C2SiTa [P3m1, #156] by DFT-PBE → volume of the unit cell 148.9 Å³, number of atoms in the cell 12
Al2O7Rb2Sb2 [P-3m1, #164] by r²SCAN+rVV10 → cell volume V (Z = 1) 230.5 Å³